Computed values

Task: estimate the PBEsol+DMFT result for Ru4CoIr7 [C2, no. 5].
Answer: γel 33.26 mJ/(mol K²)

Task: estimate the PBEsol+DMFT result for LaRh2Ge2 [I4/mmm, no. 139].
Answer: γel 7.745 mJ/(mol K²)

Q: What does PBEsol+DMFT give for TaTi2Si3C6 [P3m1]?
A: The γel is 9.94 mJ/(mol K²).

Task: estimate the PBEsol+DMFT result for NiSn8 [P-62m].
Answer: γel 9.027 mJ/(mol K²)

Q: What does PBEsol+DMFT give for Y3Fe2Zn [P4/mmm, no. 123]?
A: The γel is 133.62 mJ/(mol K²).

Task: estimate the PBEsol+DMFT result for FePSe [Immm, no. 71] (on the lattice of TiPSe).
Answer: γel 14.520 mJ/(mol K²)

Q: What does PBEsol+DMFT give for palladium diantimonide (PdSb2) [Pnnm, no. 58] (+1.2% uniaxial strain along [010])?
A: The γel is 3.279 mJ/(mol K²).

Q: What does PBEsol+DMFT give for A15 Mo3Sn (+0.8% biaxial strain in the (110) plane)?
A: The γel is 6.588 mJ/(mol K²).

Q: What does PBEsol+DMFT give for NbCo3NiAg [R3m, no. 160] (at 2 GPa)?
A: The γel is 45.534 mJ/(mol K²).

Task: estimate the PBEsol+DMFT result for Ti2InB6 [R-3m, no. 166].
Answer: γel 4.797 mJ/(mol K²)

Q: What does PBEsol+DMFT give for CaRh2GaSi [I4mm, no. 107]?
A: The γel is 4.665 mJ/(mol K²).

Q: What does PBEsol+DMFT give for TaWCo4 [P-3m1]?
A: The γel is 28.554 mJ/(mol K²).